Computed values

Compound & Space group & Theory & Remark & Bulk over shear modulus & Longitudinal sound speed [km/s] & Transverse sound speed [km/s] & Mean sound speed [km/s] & Debye temperature [K] & Minimum lattice thermal conductivity [W/(m K)] \\
\hline
Tl2HgSnTe4 & No. 121 & r²SCAN+rVV10 & - & 1.84 & 2.42 & 1.36 & 1.51 & 141 & 0.28 \\
MnPt5Au2 & I4/mmm & r2SCAN & metallic, and in good metals electrons carry most of the heat & 3.53 & 3.94 & 1.78 & 2.01 & 239 & 0.67 \\
Ba3Al2(HPO3)6 & No. 148 & r2SCAN & - & 1.80 & 5.77 & 3.26 & 3.63 & 465 & 1.3 \\
Na2BeF4 & P21/c & r2SCAN & - & 2.19 & 5.12 & 2.73 & 3.05 & 396 & 1.1 \\
PdAu2Al2 & Cmc21 & r2SCAN & metallic, and in good metals electrons carry most of the heat & 4.04 & 3.97 & 1.71 & 1.94 & 229 & 0.65 \\
La2CoGaO6 & R-3 & r²SCAN+U & - & 2.63 & 6.32 & 3.18 & 3.56 & 472 & 1.4 \\
Ag2CuAlO4 & No. 10 & r2SCAN & - & 3.09 & 5.87 & 2.79 & 3.14 & 416 & 1.3 \\
Ca2Pd3GaAl4 & P-4m2 & r2SCAN & metallic, and in good metals electrons carry most of the heat & 3.81 & 4.82 & 2.13 & 2.40 & 267 & 0.71 \\
Sr2Ag2Au & C2/m & r2SCAN & metallic, and in good metals electrons carry most of the heat & 2.29 & 2.92 & 1.54 & 1.72 & 169 & 0.36 \\
TiFe6Si6 & No. 191 & r2SCAN & metallic, and in good metals electrons carry most of the heat & 1.40 & 7.59 & 4.59 & 5.07 & 655 & 1.8 \\
Ba2CoCuN & No. 123 & r2SCAN & metallic, and in good metals electrons carry most of the heat & 1.96 & 3.99 & 2.20 & 2.45 & 255 & 0.57 \\
Mg6Rh5Ag & No. 65 & r2SCAN & metallic, and in good metals electrons carry most of the heat & 1.97 & 5.29 & 2.91 & 3.25 & 391 & 1.0 \\
CrSe2 & No. 160 & r²SCAN+rVV10 & - & 1.69 & 3.44 & 1.98 & 2.20 & 240 & 0.55 \\
ScMg8 & I4/mmm & r2SCAN & metallic, and in good metals electrons carry most of the heat & 2.15 & 5.90 & 3.16 & 3.53 & 371 & 0.85 \\
Sr2Sc2(B2O5)(BO3)2 & No. 2 & r2SCAN & - & 2.16 & 7.11 & 3.80 & 4.25 & 558 & 1.6 \\
HfTiPd4Zn2 & No. 123 & r2SCAN & metallic, and in good metals electrons carry most of the heat & 4.78 & 4.48 & 1.81 & 2.05 & 246 & 0.73 \\
FeWO4Cl & P4/nmm & r²SCAN+U+rVV10 & - & 2.49 & 3.77 & 1.93 & 2.16 & 254 & 0.66 \\
Ba4CaInAl5 & P-6m2 & r2SCAN & metallic, and in good metals electrons carry most of the heat & 1.61 & 3.69 & 2.15 & 2.39 & 225 & 0.45 \\
Co3PdAl4 & P4/mmm & r2SCAN & metallic, and in good metals electrons carry most of the heat & 1.68 & 6.86 & 3.95 & 4.39 & 568 & 1.6 \\
Ti2NbAlC & No. 123 & r2SCAN & metallic, and in good metals electrons carry most of the heat & 2.29 & 7.39 & 3.88 & 4.34 & 526 & 1.4 \\
Yb8Si11 & No. 44 & r2SCAN & metallic, and in good metals electrons carry most of the heat & 1.29 & 4.31 & 2.66 & 2.93 & 320 & 0.72 \\
Cr2PSe6 & P-31m & r²SCAN+rVV10 & metallic, and in good metals electrons carry most of the heat & 2.90 & 3.44 & 1.67 & 1.88 & 203 & 0.50 \\
Ba2LaWO6 & C2/m & r²SCAN+U & - & 3.10 & 5.10 & 2.42 & 2.73 & 322 & 0.87 \\
CuSn(NH3)2(OH)6 & No. 2 & r²SCAN+rVV10 & - & 2.43 & 4.53 & 2.34 & 2.62 & 397 & 1.3 \\
PdSO3 & P21/m & r²SCAN+rVV10 & - & 2.04 & 4.26 & 2.32 & 2.59 & 320 & 0.86 \\
Zr2PdN & No. 63 & r2SCAN & metallic, and in good metals electrons carry most of the heat & 2.95 & 5.72 & 2.76 & 3.11 & 371 & 1.0 \\
C18H16CoN6O2S2 & P-1 & r²SCAN+rVV10 & - & 2.76 & 3.91 & 1.93 & 2.17 & 298 & 0.92 \\
CaYZnIn & No. 216 & r2SCAN & metallic, and in good metals electrons carry most of the heat & 1.53 & 4.34 & 2.56 & 2.84 & 287 & 0.61 \\
HfFe6Ga6 & No. 71 & r2SCAN & metallic, and in good metals electrons carry most of the heat & 1.79 & 5.31 & 3.01 & 3.34 & 415 & 1.1 \\
Nb4MoFe & No. 123 & r2SCAN & metallic, and in good metals electrons carry most of the heat & 2.98 & 5.59 & 2.69 & 3.03 & 354 & 0.94 \\
BaCu3 & No. 59 & r2SCAN & metallic, and in good metals electrons carry most of the heat & 3.27 & 3.33 & 1.55 & 1.75 & 188 & 0.47 \\
Pb4Ga4GeS12 & No. 114 & r2SCAN & - & 1.74 & 3.15 & 1.80 & 2.00 & 206 & 0.45 \\